Q: What does LDA give for Sr3ZnN2O in P4/mmm?
A: The lowest zone-centre optic mode frequency (negative when imaginary) is 88.32 cm⁻¹.

Q: What does PET-MAD-S 1.6 (machine-learned potential) give for CaSrMgMoO6 in F-43m?
A: The lowest zone-centre optic mode frequency (negative when imaginary) is -177.6 cm⁻¹.

Q: What does PBEsol give for rocksaline MgMoN2?
A: The lowest zone-centre optic mode frequency (negative when imaginary) is 122.5 cm⁻¹, the average lattice thermal conductivity at 300 K is 54.43 W m-1 K-1, the 300 K lattice thermal conductivity (LTC) transverse to the c axis is 67.24 W m-1 K-1, the κL,c(300 K) is 28.81 W m-1 K-1 and the orientation-averaged phonon thermal conductivity at 300 K for isotopically pure material is 66.62 W m-1 K-1.

Q: What does PET-MAD-S 1.6 (machine-learned potential) give for Zn4SSeTe2 in P3m1?
A: The lowest zone-centre optic mode frequency (negative when imaginary) is 38.93 cm⁻¹, the average lattice thermal conductivity at 300 K is 9.373 W m-1 K-1, the 300 K lattice thermal conductivity (LTC) transverse to the c axis is 10.00 W m-1 K-1, the κL,c(300 K) is 8.112 W m-1 K-1 and the orientation-averaged phonon thermal conductivity at 300 K for isotopically pure material is 9.676 W m-1 K-1.

Task: estimate the PBEsol result for Nb3W5 in No. 229.
Answer: lowest zone-centre optic mode frequency (negative when imaginary) 143.7 cm⁻¹

Task: estimate the r2SCAN result for LuCuSSe in No. 156.
Answer: lowest zone-centre optic mode frequency (negative when imaginary) 73.87 cm⁻¹, average lattice thermal conductivity at 300 K 4.290 W m-1 K-1, 300 K lattice thermal conductivity (LTC) transverse to the c axis 4.810 W m-1 K-1, κL,c(300 K) 3.249 W m-1 K-1 and orientation-averaged phonon thermal conductivity at 300 K for isotopically pure material 4.306 W m-1 K-1

Q: What does PBEsol give for Ga5AlN6 in Cmmm (-2% biaxial strain in the (001) plane)?
A: The lowest zone-centre optic mode frequency (negative when imaginary) is 132.8 cm⁻¹, the average high-frequency dielectric constant is 7.410 and the long-wavelength refractive index n∞ averaged over polarisation directions is 2.722.

Q: What does r2SCAN+D3(BJ)-ATM give for NaSc2BiO6 in No. 146?
A: The lowest zone-centre optic mode frequency (negative when imaginary) is 151.3 cm⁻¹, the average high-frequency dielectric constant is 4.454, the long-wavelength refractive index n∞ averaged over polarisation directions is 2.111 and the linear birefringence (e-ray index minus o-ray index) is -0.081.